Calculated properties

When L12 VPd3 is calculated with PBEsol+DMFT, the electronic heat capacity coefficient is 71.80 mJ/(mol K²).
When B5 Na3 Pt9 in Cmcm is calculated with DFT-r2SCAN, the ΔE_hull is 0.0 meV atom⁻¹, the cohesive energy of the solid is 5.50 eV per atom, the electronic DOS g(EF) is 0.12 per eV per atom, the unenhanced Sommerfeld coefficient γ is 4.9 mJ/(mol K²), the D_calc is 12.92 g/cm^3 and the formation energy with SOC is -0.451 eV per atom.
We ran DFT-r2SCAN on Fe1 Mg2 Sc6 in Amm2 and found that its ΔE_hull is 98 meV atom⁻¹, its cohesive energy of the solid is 3.53 eV per atom, its electronic DOS g(EF) is 0.93 per eV per atom, its unenhanced Sommerfeld coefficient γ is 19.62 mJ/(mol K²) and its D_calc is 2.98 g/cm^3.
When Cu2VGaO4 in P-6m2 (on the lattice of Cu2AlGaO4) is calculated with PBEsol+DMFT, the electronic heat capacity coefficient is 38.016 mJ/(mol K²).
When Ir1 Ni5 in P-62m is calculated with PBEsol+DMFT, the electronic heat capacity coefficient is 53.100 mJ/(mol K²).
We ran DFT-r2SCAN on Ba2 C2 Ni1 in P-3m1 and found that its ΔE_hull is 0.0 meV atom⁻¹, its cohesive energy of the solid is 4.93 eV per atom, its electronic DOS g(EF) is 0.46 per eV per atom, its unenhanced Sommerfeld coefficient γ is 5.40 mJ/(mol K²) and its D_calc is 5.20 g/cm^3.
We ran DFT-r2SCAN on dysprosium(III) sulfide (Dy2S3) in Pnma and found that its constant-volume heat capacity at 50 K is 32.5 J/(mol K), its constant-volume heat capacity at 100 K is 72.0 J/(mol K), its constant-volume heat capacity at 200 K is 105.5 J/(mol K), its constant-volume heat capacity at 298 K is 115.5 J/(mol K), its constant-volume heat capacity at 600 K is 122.5 J/(mol K) and its constant-volume heat capacity at 1000 K is 124.0 J/(mol K).
We ran DFT-r2SCAN on ordered CuGa0.5Al0.5Se2 in I-42m and found that its phonon contribution to the entropy (T = 50 K) is 17.6 J/(mol K), its phonon contribution to the entropy (T = 100 K) is 50.0 J/(mol K), its phonon contribution to the entropy (T = 200 K) is 102.4 J/(mol K), its phonon contribution to the entropy (T = 298 K) is 138.4 J/(mol K), its phonon contribution to the entropy (T = 600 K) is 205.6 J/(mol K) and its phonon contribution to the entropy (T = 1000 K) is 256.0 J/(mol K).